Simulation summary

LaCu2Ag in Cmcm / DFT-r2SCAN / resistivity times mean free path along worst axis: 22.4 ×10⁻¹⁶ Ω m²
LiIrB in Fddd, no. 70 / DFT-r2SCAN / resistivity times mean free path along worst axis: 76.5 ×10⁻¹⁶ Ω m²
ScTi₄Zn₅ in P4/mmm, no. 123 / DFT-r2SCAN / resistivity times mean free path along worst axis: 49.0 ×10⁻¹⁶ Ω m²
Hf3TiRh2 in P4mm / DFT-r2SCAN / resistivity times mean free path along worst axis: 18.9 ×10⁻¹⁶ Ω m²
La6Zn2In in Immm / DFT-r2SCAN / resistivity times mean free path along worst axis: 35.3 ×10⁻¹⁶ Ω m²
YZr₂Cu₄Ge₄ in Immm, no. 71 / DFT-r2SCAN / resistivity times mean free path along worst axis: 33.0 ×10⁻¹⁶ Ω m²
BaPd6Ga4 in P-6m2 / DFT-r2SCAN / resistivity times mean free path along worst axis: 20.8 ×10⁻¹⁶ Ω m²
Mg₁₄ZnSb in Amm2, no. 38 / DFT-r2SCAN / resistivity times mean free path along worst axis: 20.4 ×10⁻¹⁶ Ω m²